Calculated properties

r2SCAN meta-GGA predicts that Rh4GeSi3 (Pm) has an electrons per atom (filled shells, Si 3p) of 2.6 and a band centre from the Fermi level (filled shells, Si 3p) of -4.23 eV.